LiSiP₃ in P4̄2₁m, No. 113 / HSE06 / total magnetic moment 0.00 μB per formula unit
MnFe₂Al₃ in P2/m, No. 10 / PBEsol (remark: another spin order may be lower) / magnetic moment 3.14 μB per formula unit
LuAG garnet / r2SCAN / net magnetic moment 0.00 μB per formula unit
La2Co12P7 in P-6 / PBE / magnetic moment per formula unit 5.27 μB
WMo₂Tc₃Al in P4/nmm, No. 129 / r2SCAN / net magnetic moment 0.00 μB/formula unit
Mg₃HgS₄ in P4̄3m, No. 215 / r2SCAN / net moment 0.00 μB/formula unit
MnCuSe₂ in P4̄m2, No. 115 / rVV10 / net magnetisation per formula unit 4.0 Bohr magnetons
Fe3IrN in Pm-3m / HSE06 / net magnetic moment 10.01 μB per formula unit
PdAu₉Ta₁₂N₁₀ in Pmm2, No. 25 / r2SCAN / magnetic moment 0.00 μB per formula unit
Cr2AlF9 in Cmcm / PBE+U / net moment 0.00 μB/formula unit
Sr₂LaVO₃N₂ in P2₁/c, No. 14 / r2SCAN / magnetic moment 0.00 μB/formula unit
Cr2S2ClI in Pmm2 / TM / total spin moment per formula unit 6.0 μB